compound	symmetry	method	remark	mean bond length between the Ge site and its 4 nearest neighbours [Å]
Hf2ZrGeO8	I-42m	PBEsol	doubtful	1.784